We ran HSE06 with spin-orbit coupling on rock-salt ScSb in Fm-3m and found that its HSE06 band gap reduction due to spin-orbit coupling is 0.00 eV and its energy gap Eg from HSE06 neglecting spin-orbit interaction is 0.00 eV.